Computed values

We ran PET-OMAD-S+D3(BJ) (machine-learned potential) on orthorhombic CuSbTe₂ [Pnma] and found that its cell volume V is 425.0 Å³ and its number of atoms in the cell is 16. When Si3Ge3N8 [R-3m] is calculated with GGA-PBEsol, the volume of the unit cell (hexagonal axes) is 382.8 Å³, the number of atoms in the cell is 42 and the volume per atom is 9.115 Å³. When β-GaNaO₂ is calculated with r²SCAN, the unit-cell volume is 209.8 Å³, the number of formula units Z is 4 and the volume per atom is 13.11 Å³. We ran GGA-PBEsol on eta-Ti3N2 [R-3m] and found that its unit cell volume (hexagonal axes) is 164.0 Å³ and its number of formula units Z is 3. When rhombohedral CuGeAsSe [R3m] is calculated with PET-MAD-S 1.6 (machine-learned potential), the unit cell volume (hexagonal axes, 12 atoms) is 262.6 Å³ and the volume per atom is 21.88 Å³. We ran GGA-PBEsol on orthorhombic PtTiSi [Pnma] and found that its volume of the unit cell (Z = 4) is 174.5 Å³ and its volume per atom is 14.54 Å³. We ran r2SCAN+rVV10 on rhombohedral Ta₂CN₂ [R3̄m] and found that its unit cell volume (hexagonal axes) is 187.7 Å³ and its number of formula units Z is 3. When monoclinic MoZrO₅ [C2/c] is calculated with CHGNet 0.3.0+D3(BJ) (machine-learned potential), the unit cell volume (Z = 4) is 456.1 Å³. When tetragonal Ni₈Ru [I4/mmm] is calculated with GGA-PBEsol, the volume of the unit cell is 194.0 Å³ and the number of formula units Z is 2. When tetragonal BiFe₂KAs [I4mm] is calculated with MACE-MPA-0 (machine-learned potential), the volume of the conventional unit cell (Z = 2) is 225.9 Å³ and the volume per atom is 22.59 Å³. We ran Stillinger-Weber (force field) on trigonal Zn₆Hg₂S₇Se [P3m1] and found that its conventional cell volume is 342.7 Å³ and its number of formula units Z is 1. We ran r²SCAN on Cu2IrO4 [P2/m] and found that its cell volume (Z = 2) is 154.4 Å³.